Calculated properties

Within r2SCAN meta-GGA, hexagonal YAg₂Zn₃ (No. 191) is found to have a plasma frequency of 5.36 eV, an RMS Fermi velocity of 6.74 ×10⁵ m/s, a bulk resistivity × electron mean free path of 12.7 ×10⁻¹⁶ Ω m², a lowest free-carrier plasma energy of 4.98 eV, a maximum Drude plasma frequency of 6.06 eV and a resistivity–mean free path product along the best axis of 10.9 ×10⁻¹⁶ Ω m².